Simulation summary

CaLaAg (Pnma, No. 62) was studied in r2SCAN, where its crystallographic density D_x equals 5.24 g/cm^3, its signed distance to the hull of all other phases (positive above) equals 60 meV per atom, its cohesion energy equals 3.11 eV atom⁻¹ and its electronic DOS g(E_F) equals 0.67 per eV per atom. Within r2SCAN, TiNbPd₈ (Pmm2, No. 25) is found to have a crystallographic density D_x of 10.96 g/cm^3, a signed distance to the hull of all other phases (positive above) of 6 meV per atom, a cohesion energy of 4.86 eV atom⁻¹ and an electronic DOS g(E_F) of 0.50 per eV per atom. Within PBE, CsRbAu2 (Cmcm) is found to have a crystallographic density D_x of 4.80 g/cm^3, a signed distance to the hull of all other phases (positive above) of 43 meV per atom and a cohesion energy of 2.15 eV atom⁻¹. GdRhSnH₂ (P6₃/mmc, No. 194) was studied in r2SCAN, where its crystallographic density D_x equals 8.69 g/cm^3, its signed distance to the hull of all other phases (positive above) equals 50 meV per atom, its cohesion energy equals 4.12 eV atom⁻¹ and its electronic DOS g(E_F) equals 0.40 per eV per atom. Li₂MgGa₂ (R3̄m, No. 166) was studied in r2SCAN, where its crystallographic density D_x equals 3.69 g/cm^3, its cohesion energy equals 2.33 eV atom⁻¹ and its electronic DOS g(E_F) equals 0.192 per eV per atom. Within r2SCAN+rVV10, TiVO₃ (R3c, No. 161) is found to have a crystallographic density D_x of 4.81 g/cm^3, a signed distance to the hull of all other phases (positive above) of -32 meV per atom and a cohesion energy of 6.72 eV atom⁻¹. Ac2GeTe7 (Cmm2) was studied in vdW-DF3-opt2, where its crystallographic density D_x equals 7.15 g/cm^3 and its electronic DOS g(E_F) equals 0.31 per eV per atom. Within r2SCAN+rVV10, BiGeTe3 (R-3) is found to have a crystallographic density D_x of 6.51 g/cm^3 and a cohesion energy of 3.02 eV atom⁻¹. Within r2SCAN+U, Ba₄Co₃O₉ (Imm2, No. 44) is found to have a crystallographic density D_x of 6.27 g/cm^3. Within r2SCAN+rVV10, Rb₃Au₃As₂ (R3̄m, No. 166) is found to have a crystallographic density D_x of 7.09 g/cm^3, a signed distance to the hull of all other phases (positive above) of -66 meV per atom and a cohesion energy of 3.05 eV atom⁻¹. Within r2SCAN, Mn₂PdAs (P2₁/m, No. 11) is found to have a crystallographic density D_x of 7.58 g/cm^3, a signed distance to the hull of all other phases (positive above) of 56 meV per atom, a cohesion energy of 3.80 eV atom⁻¹ and an electronic DOS g(E_F) of 0.27 per eV per atom. K₃OsNb₂O₉ (P3̄m1, No. 164) was studied in r2SCAN, where its crystallographic density D_x equals 5.68 g/cm^3 and its cohesion energy equals 5.62 eV atom⁻¹. ordered Ba₁.₅Sr₀.₅As (P3̄m1, No. 164) was studied in r2SCAN, where its crystallographic density D_x equals 3.47 g/cm^3, its signed distance to the hull of all other phases (positive above) equals 53 meV per atom, its cohesion energy equals 3.35 eV atom⁻¹ and its electronic DOS g(E_F) equals 0.52 per eV per atom. half-Heusler MnPtSn (F-43m) was studied in r2SCAN, where its crystallographic density D_x equals 10.25 g/cm^3, its cohesion energy equals 4.61 eV atom⁻¹ and its electronic DOS g(E_F) equals 0.56 per eV per atom. Ba₅P₄ (Cmce, No. 64) was studied in r2SCAN+rVV10, where its crystallographic density D_x equals 4.63 g/cm^3, its signed distance to the hull of all other phases (positive above) equals -19 meV per atom and its cohesion energy equals 4.10 eV atom⁻¹. Within r2SCAN, NaSb(PO4)2 (C2/m) is found to have a crystallographic density D_x of 3.61 g/cm^3, a signed distance to the hull of all other phases (positive above) of 9 meV per atom and a cohesion energy of 4.89 eV atom⁻¹. CsCu₃TiSe₄ (P2₁/m, No. 11) was studied in r2SCAN, where its crystallographic density D_x equals 5.08 g/cm^3, its signed distance to the hull of all other phases (positive above) equals -15 meV per atom and its cohesion energy equals 3.90 eV atom⁻¹. Hf₂GeN₂I₄ (Amm2, No. 38) was studied in r2SCAN+D4, where its crystallographic density D_x equals 6.38 g/cm^3 and its signed distance to the hull of all other phases (positive above) equals 60 meV per atom. Within r2SCAN+rVV10, TlBi2CuTe4 (Cmc21) is found to have a crystallographic density D_x of 7.76 g/cm^3, a signed distance to the hull of all other phases (positive above) of 52 meV per atom and a cohesion energy of 2.92 eV atom⁻¹. Within r2SCAN, KLaO2 (R-3m) is found to have a crystallographic density D_x of 4.69 g/cm^3 and a cohesion energy of 5.48 eV atom⁻¹. When KLaO2 (R-3m) is measured, the density is 4.72 g/cm³ (α-NaFeO2 type, X-ray density). Within r2SCAN, LiPbF₃ (R3c, No. 161) is found to have a crystallographic density D_x of 7.34 g/cm^3, a signed distance to the hull of all other phases (positive above) of 10 meV per atom and a cohesion energy of 4.20 eV atom⁻¹. In₂AlSb₃ (I4̄m2, No. 119) was studied in PBEsol, where its crystallographic density D_x equals 5.257 g/cm^3, its average distance from each atom to its closest neighbor equals 2.751 Å, its cell parameter a equals 4.530 Å, its c lattice constant equals 19.15 Å and its ⟨d⟩ from the In site to its 4 NNs equals 2.809 Å. Within r2SCAN, NaScF₄ (sodium tetrafluoroscandate) (I4₁/amd, No. 141) is found to have a crystallographic density D_x of 3.50 g/cm^3 and a cohesion energy of 5.25 eV atom⁻¹. Within r2SCAN, Cs₂Ag₂F₉ (I4/m, No. 87) is found to have a crystallographic density D_x of 3.86 g/cm^3 and a cohesion energy of 2.89 eV atom⁻¹. Within r2SCAN, CrO (chromous oxide) (R3̄m, No. 166) is found to have a crystallographic density D_x of 4.99 g/cm^3, a signed distance to the hull of all other phases (positive above) of 111 meV per atom, a cohesion energy of 5.08 eV atom⁻¹ and an electronic DOS g(E_F) of 0.02 per eV per atom. Re₂Fe₃Si (P6₃/mmc, No. 194) was studied in r2SCAN, where its crystallographic density D_x equals 12.89 g/cm^3, its cohesion energy equals 5.72 eV atom⁻¹ and its electronic DOS g(E_F) equals 0.61 per eV per atom. Cs₄CdAs₂ (R3̄m, No. 166) was studied in r2SCAN, where its crystallographic density D_x equals 3.88 g/cm^3, its signed distance to the hull of all other phases (positive above) equals -81 meV per atom and its cohesion energy equals 1.92 eV atom⁻¹. Within r2SCAN, Ti₂NbMo (Fm3̄m, No. 225) is found to have a crystallographic density D_x of 7.18 g/cm^3, a cohesion energy of 5.29 eV atom⁻¹ and an electronic DOS g(E_F) of 1.911 per eV per atom. Within PBE, Co₃Sb₄O₆F₆ (I4̄3m, No. 217) is found to have a crystallographic density D_x of 5.12 g/cm^3, a signed distance to the hull of all other phases (positive above) of 123 meV per atom and a cohesion energy of 4.21 eV atom⁻¹. CrTa₃Se₆ (P6₃22, No. 182) was studied in PBE, where its crystallographic density D_x equals 8.77 g/cm^3, its signed distance to the hull of all other phases (positive above) equals 16 meV per atom, its cohesion energy equals 5.18 eV atom⁻¹ and its electronic DOS g(E_F) equals 0.31 per eV per atom. VOs₃ (P6₃/mmc, No. 194) was studied in PBE, where its crystallographic density D_x equals 18.36 g/cm^3, its cohesion energy equals 7.75 eV atom⁻¹ and its electronic DOS g(E_F) equals 1.40 per eV per atom. Within r2SCAN, Ti₄MoAs₄ (I4/m, No. 87) is found to have a crystallographic density D_x of 5.81 g/cm^3, a cohesion energy of 4.84 eV atom⁻¹ and an electronic DOS g(E_F) of 0.65 per eV per atom.